Calculated properties

crystal & space group & system & functional & result \\
\hline
K$_{2}$MoO$_{2}$(P$_{2}$O$_{7}$) & C2/c, monoclinic & T/K = 300 & r2SCAN & 50% thermal conductivity accumulation frequency 40 cm^-1; 90% thermal conductivity accumulation frequency 221 cm^-1 \\
C$_{8}$H$_{4}$CuN$_{4}$NiS$_{4}$ & P4$_{2}$/mmc, tetragonal & - & r2SCAN+rVV10 & net magnetization 0.031 T; spin polarization at E$_{F}$ -58 % \\